PET-OMat-S+D3(BJ) (machine-learned potential) gives CuGaI4 (C2/m) a unit cell volume of 359.6 Å³ and a number of atoms in the cell of 12.

PBEsol gives Ti4AgAu5 (#65) a unit-cell volume (Z = 2) of 330.8 Å³.

PBE predicts that K2NaMoF6 (I4/m) has a cell volume of 321.0 Å³, a number of atoms in the cell of 20 and a volume per atom of 16.05 Å³.

PET-OMAD-S+D3(BJ) (machine-learned potential) gives AgCd2GaS4 (Pmn21) a volume of the unit cell of 354.2 Å³ and a number of atoms in the cell of 16.

r2SCAN gives AuGa4 (Ccce) a volume of the conventional unit cell (Z = 4) of 368.2 Å³ and a volume per atom of 18.41 Å³.

PBEsol gives TaNbAu2 (#35) a volume of the conventional unit cell of 138.6 Å³ and a number of atoms in the cell of 8.

PBEsol+D3(BJ) predicts that LiRb2TeF (#123) has a unit-cell volume (Z = 1) of 131.9 Å³.

vdW-DF3-opt2 predicts that VNi2Si3 (#115) has a unit cell volume (Z = 1) of 80.37 Å³.

PBEsol predicts that Pd5Ni4 (#71) has a cell volume (18 atoms) of 231.6 Å³.

PBE+U gives ZnInMnO4 (#74) a unit-cell volume of 345.2 Å³ and a number of formula units Z of 4.

PBE gives KMn2O5 (#2) a unit cell volume of 219.8 Å³, a number of atoms in the cell of 16 and a volume per atom of 13.74 Å³.

PET-MAD-S 1.6 (machine-learned potential) gives FrK4Br5 (#71) a unit cell volume (Z = 2) of 794.9 Å³ and a volume per atom of 39.74 Å³.

MACE-MPA-0 (machine-learned potential) gives Sn6Se5S (#189) a volume of the conventional unit cell (12 atoms) of 331.0 Å³.

HSE06 predicts that Ga2Al2Te3SSe2 (#1) has a unit cell volume of 287.5 Å³, a number of formula units Z of 1 and a volume per atom of 28.75 Å³.

r2SCAN+rVV10 gives CsCaPO4 (P63) a unit cell volume (Z = 2) of 263.6 Å³.

r2SCAN+U gives Fr2NaCeI6 (Fm-3m) a volume of the unit cell (Z = 4) of 1951 Å³.